Calculated properties

At the r2SCAN level, CeNiSi2 (cerium nickel silicide) (Cmcm) shows a unit cell volume (16 atoms) of 270.7 Å³ and a volume per atom of 16.92 Å³.
According to SevenNet-l3i5 (machine-learned potential), MnIr4 (I4/m) (remark: not the ground state) has a unit cell volume of 139.5 Å³, a number of formula units Z of 2 and a volume per atom of 13.95 Å³.